Computed values

CuHg2InS4 (space group No. 121) by DFT-r2SCAN → bulk modulus 65 GPa
ScZr2Cu3 (space group No. 123) by DFT-r2SCAN (remark: metallic, and in good metals electrons carry most of the heat) → bulk over shear modulus 2.80, longitudinal sound speed 4.99 km/s, transverse sound speed 2.46 km/s, mean sound speed 2.76 km/s, Debye temperature 318 K, minimum lattice thermal conductivity 0.83 W/(m K)
cubic CaS (100)/rhombohedral RbTmS2 (10-11) interface, lattice match 2 by r²SCAN+rVV10 → work of separation 0.323 J/m², shortest distance across 2.93 Å, interface dipole 1.41 eV
Ba2Au4InBi3 (space group No. 115) by r²SCAN+rVV10 → colour CIELAB (L*) 78, colour CIELAB (a*) -3, colour CIELAB (b*) 5, colour CIELAB (C*) 6
Ti3Mo3Ga2 (space group R32) by DFT-r2SCAN → net moment 0.06 μB/atom
Sr2CrF6 (space group No. 136) by r²SCAN+U → mean Bader charge (Sr) 1.72 e, mean Bader charge (Cr) 1.62 e, mean Bader charge (F) -0.84 e
pentlandite-type Co8RhS8, dilute limit of Cu doping by DFT-r2SCAN (remark: it replaces Co) → heat of solution at saturation 0.48 eV, change of volume 3.9 Å³ per solute atom
anhydrite (CaSO4), Cu(i) defect by r²SCAN with HSE06 band edges (remark: further charges may be stable) → transition level above valence band (+2/+1) 1.53 eV, transition level below conduction band (+2/+1) 6.56 eV, transition level above valence band (+1/-1) 5.48 eV, transition level below conduction band (+1/-1) 2.61 eV
Sc6SiTe4S (space group C2/m) by DFT (LDA) → volume 21.9 Å³/atom
ZnInGaO4 (space group No. 160), Al(Zn) defect, growth conditions giving the lowest defect formation energy by r²SCAN with HSE06 band edges (remark: further charges may be stable) → formation energy with Fermi level in mid gap -1.29 eV
R-3m Al4C3(0001) on P42/mnm SnO2(101) by r²SCAN+rVV10 → work of separation 1.74 J/m², shortest distance across 1.84 Å, interface dipole -1.65 eV
La4FeSb2Se10 (space group Pbcm) by r²SCAN+rVV10 → mean Bader charge (La) 1.84 e, mean Bader charge (Fe) 0.91 e, mean Bader charge (Sb) 0.94 e, mean Bader charge (Se) -1.02 e
YAu3Ga (space group Pnma) by DFT-r2SCAN → energy of formation -0.64 eV/atom
Sr3Se2Te (space group No. 164) by TM → energy of formation -2.03 eV/atom
Na2Ag3Cd (space group No. 166) by DFT-r2SCAN → states at the Fermi level 0.27 per eV per atom
Sr8Bi4H2O (space group No. 139) by r²SCAN+rVV10 shifted to the HSE06 gap → computed onset above band gap 0.13 eV, onset of direct absorption at 10 per μm 2.34 eV, direct absorption at 589 nm 6.9 per μm, efficiency of an ideal solar cell 0.5 μm thick by direct absorption 27.3 %
C8H6S2 (space group No. 14) by r²SCAN+rVV10 → electron density of states mass 7.5 m_e, effective density of conduction states at 300 K 5.2e+20 per cm³, distance to the next conduction band 0.00 eV, hole mass 4.2 m_e, hole density of states mass 4.2 m_e, effective density of valence states at 300 K 2.1e+20 per cm³
Tl3V2F7 (space group No. 139) by r²SCAN+U → volume 16.1 Å³/atom
Sc2Cu3 (space group Fdd2) by DFT-r2SCAN → permittivity at 633 nm (ε1) -11, permittivity at 633 nm (ε2) 12
CaAgSeF (space group No. 129), positive charge carriers (holes) by r²SCAN + SOC → highest power factor over relaxation time (300 K) 16 ×10¹⁰ W/(m K² s), highest power factor over relaxation time (600 K) 39 ×10¹⁰ W/(m K² s), highest power factor over relaxation time (900 K) 57 ×10¹⁰ W/(m K² s)
In2Al4P3As3 (space group No. 156), biaxial ε_∥ = +2%, (0001) plane by vdW-DF3-opt1 → computed band gap 0.83 eV
SmIrSb (space group No. 62) by DFT-r2SCAN → bulk modulus 131 GPa
paranatrolite (Na2Al2Si3O10·3H2O) by DFT-HSE06 → computed band gap 6.43 eV
PbZn3SSe3 (space group Pmm2), +1.5% uniaxial strain along [010], other dimensions held by MN12-SX → computed band gap 1.36 eV
IrSb2 (space group No. 14) by DFT-r2SCAN (remark: without LO-TO splitting) → top optical phonon 233 cm-1
Fm-3m HfN(100) on R-3m RbTbS2(10-11) by r²SCAN+rVV10 with HSE06 band edges (remark: this method failed a lab check: a barrier's change between two metals on one substrate; 4f levels left out) → electron barrier 0.20 eV, hole barrier 2.93 eV
Fe2Ga3 (space group No. 164) by DFT-r2SCAN → mean Bader basin volume (Fe) 12.5 Å³, mean Bader basin volume (Ga) 16.2 Å³
SrSnS3 (space group Cmcm) by DFT-r2SCAN → energy of formation -1.24 eV/atom
ScNbMnFe (space group F-43m) by DFT-PBEsol → density 7.325 g/cm³, mean distance to the nearest neighbour 2.636 Å, lattice constant a 6.086 Å, mean distance from the Sc site to its 8 nearest neighbours 2.636 Å
ordered K2Sn0.5Si0.5Se3 (space group No. 1) by r²SCAN + SOC → r2SCAN gap with the coupling 2.26 eV
Y2Rh6B (space group No. 225) by DFT-r2SCAN → permittivity at 633 nm (ε1) 0.40, permittivity at 633 nm (ε2) 9.7
Sr2CaP4 (space group No. 43), positive charge carriers (holes) by r²SCAN + SOC (remark: The undoped crystal's own electrons and holes change the coefficient by 10 μV/K or more up to 10¹⁸ per cm³ at 900 K, and the second set's often at heavier doping and lower temperature too. Those values hang on the gap, and on giving electrons and holes the same relaxation time. r2SCAN usually makes a gap too narrow. HSE06 gives these bands a gap of 1.50 eV) → Seebeck coefficient at 600 K (doping 1e+18 per cm³) 735 μV/K, Seebeck coefficient at 600 K (doping 1e+19 per cm³) 536 μV/K, Seebeck coefficient at 600 K (doping 1e+20 per cm³) 338 μV/K, Seebeck coefficient at 600 K (doping 1e+21 per cm³) 144 μV/K